First-principles data

Within r2SCAN meta-GGA, Sr5Zn3 in I4/mcm is found to have a Zn–Zn nearest-neighbor distance of 2.46 Å and a dNN(Sr–Zn) of 3.34 Å. Within HSEsol, K3YF6 in P21/c is found to have a computed minimum direct band gap of 8.84 eV. Within MACE-MPA-0 (machine-learned potential), W2RuPt in Pmmm is found to have a formation enthalpy of -0.12 eV/atom. Within r2SCAN meta-GGA, high-pressure spodumene (AlLiSi₂O₆) is found to have an average Bader charge of Li of 0.91 e, an average Bader charge of Al of 2.61 e, an average Bader charge of Si of 3.34 e and an average Bader charge of O of -1.70 e. Sr2Al3Si4 in Cmce was studied in r2SCAN meta-GGA, where its cell volume per atom equals 20.2 Å³ per atom. Cu₃LaS₃ in R3̄ (at 300 kelvin) was studied in r2SCAN meta-GGA, where its third-order anharmonic force in classically sampled thermal configurations as a percent of the harmonic force equals 24, its Γ_4ph as a percentage of Γ_total for heat-carrying phonons equals 29 and its percentage of κ_lat carried by phonon coherences equals 17. Within r2SCAN with HSE06 band edges, O vacancy in Ti3Sn7O20 in Cmmm (site 8o at 0.2 0 0.3) (remark: further charges may be stable) is found to have a zero-phonon line (ZPL) for hole capture at q = 0 of 2.26 eV, a reorganization energy for hole capture by the q = 0 defect of 0.99 eV, a mean energy of the phonons coupled to hole capture by a centre of charge 0 of 58 meV, a lower bound on the HR factor for hole capture at charge 0 of 17.1, a classical energy barrier for hole capture by multiphonon emission at charge 0 of 0.40 eV and a PL band maximum ħω_max for radiative capture of a VBM hole in charge state 0 of 1.26 eV. Within r2SCAN+rVV10, NaC6O2Br4 in P21/c is found to have an elastic tensor component C46 of -0.3 GPa. Sc₄SbS₃(101̄1) in P6₃/mmc (top layer Sb (out of ScSb), then Sc, Sc, S, S, ScS, ScSb, S, Sc (out of ScSb) and Sc) was studied in r2SCAN meta-GGA, where its vacuum work function equals 3.69 eV. Pr3Ni4Ge4 in Immm was studied in r2SCAN meta-GGA, where its formation enthalpy equals -0.73 eV/atom. Within r2SCAN meta-GGA, Al₂Ag₂Y in I4/mmm is found to have a formation enthalpy of -0.33 eV/atom. Within r2SCAN+rVV10, Fe₂FrTe₃ in Cmcm is found to have an absolute local spin moment on Fe including SOC of 3.21 μB.